Formula & Symmetry & Method & Unit cell volume [Å³] & Number of atoms in the cell & Volume per atom [Å³] \\
\hline
NaLa2TlSe3S & No. 6 & HSE06 & 241.2 & 8 & 30.15 \\